Computed values

Zr2C (dizirconium carbide) in P-3m1 was studied in DFT-r2SCAN, where its volumetric mass density equals 6.18 g/cm3.